DFT results

Q: What does HSE give for BaGe6N8 [Imm2]?
A: The calculated lowest direct bandgap is 4.56 eV.

Q: What does HSE06+D3 give for B2SeS [R3m]?
A: The calculated lowest direct bandgap is 4.04 eV, the calculated band gap in the presence of spin-orbit coupling is 2.58 eV, the crystal density is 3.86 g/cm^3 and the ΔE vs. competing phases is 38 meV/atom.